Computed values

formula, symmetry, functional, result, measured
Y4Sn2Sb, #122, r²SCAN, absolute value of the nuclear quadrupole coupling constant of antimony 125 MHz; highest zero-field quadrupole resonance frequency of the Sb nuclei 37.5 MHz, -
NiSc7I12, #148, HSE06, computed band-gap energy 0.93 eV, -
Fr2Mn3S4, Ibam, r²SCAN+rVV10, electron band mass 3.30 m₀, -
χ-WCo3, -, GGA-PBEsol, unit-cell edge length a 5.046 Å; c lattice constant 4.045 Å, "a = 5.12, c = 4.12 Å (DO19)"